Calculated properties

formula  symmetry  case  functional  remark  result
orthorhombic CuMgScSe$_3$  Cmcm  -  r2SCAN  -  shear modulus G 19.7 GPa; modulus of elasticity 53.4 GPa; lateral contraction ratio ν 0.35; theoretical density 5.06 g/cc; hydrostatic bulk modulus 60.1 GPa; elastic anisotropy index Aᵁ 4.3
orthorhombic KAuS  Cmcm  T/K = 300  r²SCAN+rVV10  -  ω at 50% κ$_{ph}$ accumulation 32 1/cm; ω at 90% κ$_{ph}$ accumulation 105 1/cm
plattnerite (lead(IV) oxide)  -  T/K = 300  r2SCAN  -  a-axis phonon thermal conductivity κ$_{ph}$ 12 W m⁻¹ K⁻¹; κ$_{lat}$ (b axis) 12 W m⁻¹ K⁻¹; lattice thermal conductivity along the c axis 15 W m⁻¹ K⁻¹
3C-carborundum  -  substitutional W on the C site (WC)  DD-RSH-CAM  -  zero-phonon line (ZPL) for hole capture at q = +1 1.51 eV; relaxation energy E$_{rel}$ (hole capture, initial charge +1) 0.36 eV; mean phonon energy ħω for hole capture at q = +1 67 meV; crossing-point barrier for nonradiative multiphonon hole capture by the center in charge state +1 0.92 eV; PL peak position for radiative hole capture by the +1 charge state 1.15 eV; emission FWHM at 300 K for hole capture in charge state +1 0.39 eV
triclinic Ca$_2$AgTeO$_6$  P1  -  r2SCAN  -  effective mass of electrons 10.00 m_0
monoclinic caesium sulfamate (CsNH$_2$SO$_3$)  P2$_1$/c  -  r2SCAN  -  E_above_hull 60 meV atom⁻¹; cohesive energy per atom 3.95 eV atom⁻¹; theoretical density 3.21 g/cc
rock-salt magnesia  -  vacancy–H complex ($\mathrm{v_{O}}$–$\mathrm{H_{i}}$)  HSE06  shallow levels aren't counted  highest charge state in which the defect is stable 3 e
tetragonal SrIrCuSi$_2$  I$\bar{4}$m2  -  r2SCAN  -  shear modulus G 54.2 GPa; modulus of elasticity 137 GPa; lateral contraction ratio ν 0.26; theoretical density 7.52 g/cc; hydrostatic bulk modulus 93.7 GPa; elastic anisotropy index Aᵁ 0.93
Sc5FeTe6  P-31m  -  PBEsol  -  average volume per atom 23.9 Å^3/atom
diamond cubic elemental silicon  -  As–Cl complex ($\mathrm{As_{Si}}$–$\mathrm{Cl_{i}}$)  HSE06  -  metastable (2+/+) level relative to the valence band maximum 0.61 eV; metastable (2+/+) level's depth below the conduction band minimum 0.54 eV; metastable (+/0) level relative to the valence band maximum 0.32 eV; metastable (+/0) level's depth below the conduction band minimum 0.82 eV
monoclinic magnesium tetraphosphide (MgP$_4$)  P2$_1$/c  -  HSE06 with spin–orbit coupling  -  intrinsic thermopower along the most conductive direction at 600 K -534 uV/K; intrinsic thermopower along the most conductive direction at 900 K -385 uV/K; thermoelectric power of the undoped crystal along its second-best conducting axis at 600 K 396 uV/K; thermoelectric power of the undoped crystal along its second-best conducting axis at 900 K 332 uV/K; thermopower S at 900 K (undoped, direction of third-highest electrical conductivity) 67 uV/K
CaFe2O4-type BaDy$_2$O$_4$  -  -  HSE06  4f levels left out  theoretical minimum direct band gap 4.75 eV
monoclinic Sr$_2$Ti$_6$O$_{11}$N$_2$  Cm  -  r2SCAN  -  E_above_hull 54 meV atom⁻¹; cohesive energy per atom 6.52 eV atom⁻¹; theoretical density 4.22 g/cc
monoclinic C$_{10}$H$_{10}$Br$_2$O$_6$  Cc  -  r²SCAN+rVV10  -  Br 4p PDOS per atom integrated over occupied states 5.0; occupied Br 4p band center relative to the valence band maximum -2.09 eV
tetragonal Ba$_2$RhZn$_3$Sn$_4$  P$\bar{4}$m2  -  r2SCAN  -  reflectance at 450 nm 47 %; reflectance at 550 nm 58 %; reflectance at 633 nm 59 %; reflectance at 650 nm 58 %
monoclinic Ti$_6$VS$_{12}$  C2/m  -  r2SCAN  -  Ti 3d contribution to N(E$_F$) in states per eV per Ti atom 0.70; V 3d contribution to N(E$_F$) in states per eV per V atom 0.24; S 3p contribution to N(E$_F$) in states per eV per S atom 0.072